Computed values

Al3Ag2LiTe6 (space group No. 157) / PET-OMAD-S (machine-learned potential) / transverse elastic wave velocity in the polycrystal 1.535 km s⁻¹ / Θ_D (elastic) 173.6 K
a-As49Te30Se21 / r²SCAN with HSE06's shift (remark: a learned potential made the glass; this method failed a lab check: Tauc gap, between like materials) / calculated Tauc gap 0.965 eV